Calculated properties

With r2SCAN, we obtain for AlKSe2 [C2/c] a cell volume V of 482.3 Å³, a number of formula units Z of 4 and a volume per atom of 30.15 Å³.
With HSE06+D3, we obtain for V5Ge3 [I4/mcm] a volume of the unit cell (32 atoms) of 426.6 Å³ and a volume per atom of 13.33 Å³.
Calculations on SnZrHf2O8 [Pm] with LDA yield a unit cell volume (12 atoms) of 129.8 Å³.
With r2SCAN+rVV10, we obtain for Bi2Pd [I4/mmm] a cell volume (Z = 2) of 147.7 Å³.
With LDA, we obtain for InRuF6 [R-3m] (remark: not the ground state; doubtful) a volume of the conventional unit cell (hexagonal axes) of 284.8 Å³, a number of formula units Z of 3 and a volume per atom of 11.87 Å³.
Calculations on GdO2 [P42/mnm] with PBEsol yield a unit-cell volume (Z = 2) of 90.95 Å³ and a volume per atom of 15.16 Å³.
Calculations on SbAsP2 [Cm] with r2SCAN+rVV10 yield a conventional cell volume (Z = 2) of 187.2 Å³.
With r2SCAN, we obtain for AuCo2Sc5 [I4/mcm] a unit cell volume of 604.8 Å³ and a number of formula units Z of 4.
With r2SCAN+rVV10, we obtain for BF6P [P21] a unit cell volume (16 atoms) of 225.4 Å³ and a volume per atom of 14.09 Å³.
With r2SCAN, we obtain for W2NbVC2 [Pm] a cell volume V (6 atoms) of 74.67 Å³ and a volume per atom of 12.44 Å³.
With LDA, we obtain for GaCCl [P-3m1] a volume of the unit cell of 87.49 Å³ and a number of atoms in the cell of 6.
Calculations on Ta2GaAlCa2O10 [C2] with MACE-MPA-0 (machine-learned potential) yield a conventional cell volume (32 atoms) of 425.4 Å³ and a volume per atom of 13.29 Å³.
Calculations on NiCuZn4 [P6/mmm] with PBE yield a unit-cell volume of 79.52 Å³ and a number of formula units Z of 1.
With AM05, we obtain for MgZnRh2 [P4/mmm] a unit-cell volume of 55.60 Å³ and a number of formula units Z of 1.
Calculations on PtCo4Ir [P-3m1] with r2SCAN yield a unit cell volume (6 atoms) of 74.65 Å³.
With PBEsol, we obtain for PbMgF6 [R-3] a conventional cell volume (hexagonal axes) of 343.9 Å³, a number of formula units Z of 3 and a volume per atom of 14.33 Å³.